Simulation summary

r²SCAN run on Sr3BN3 (P4/mmm), self-trapped hole (remark: no self-trapped carrier was found) finished: self-trapping energy EST = 0.00 eV
r²SCAN run on tetragonal ZnBeSe₂ (I4̄2d, tetragonal), electron self-trapping (remark: no self-trapped carrier was found) finished: self-trapping energy EST = 0.00 eV
r²SCAN run on antiperovskite Ca3BiN (Pm-3m), self-trapped hole (remark: no self-trapped carrier was found) finished: self-trapping energy EST = 0.00 eV
r²SCAN run on orthorhombic Ca₂PdO₄ (Pbam, orthorhombic), self-trapped hole (STH) finished: self-trapping energy EST = 0.01 eV, level position above the VBM = 0.43 eV, structural distortion energy ΔE_dist = 0.42 eV
r²SCAN run on orthorhombic Ba₂Nb₂O₇ (Cmc2₁, orthorhombic), self-trapped hole (STH) finished: self-trapping energy EST = 0.69 eV, level position above the VBM = 1.92 eV, structural distortion energy ΔE_dist = 1.23 eV
r²SCAN run on monoclinic Sr₂NdTaO₆ (P2₁/c, monoclinic), self-trapped hole (STH) finished: self-trapping energy EST = 0.74 eV, level position above the VBM = 2.02 eV, structural distortion energy ΔE_dist = 1.28 eV
r2SCAN+rVV10 run on antifluorite K₂PtCl₆, self-trapped hole (STH) finished: self-trapping energy EST = 0.23 eV, level position above the VBM = 0.59 eV, structural distortion energy ΔE_dist = 0.36 eV
r²SCAN run on Ba3Ca2Si2N6 (C2/c), self-trapped electron (remark: no self-trapped carrier was found) finished: self-trapping energy EST = 0.00 eV